Simulation summary

Q: What does r2SCAN+rVV10 shifted to the HSE06 gap give for luzonite-type GaIn3As4 in No. 215?
A: The direct absorption at 589 nm is 10 per μm and the efficiency of an ideal solar cell 0.5 μm thick by direct absorption is 17.2 %.

Q: What does r2SCAN+U shifted to the HSE06 gap give for cubic MoTaSr2O6 in No. 225?
A: The direct absorption at 589 nm is 0.055 per μm and the efficiency of an ideal solar cell 0.5 μm thick by direct absorption is 3.7 %.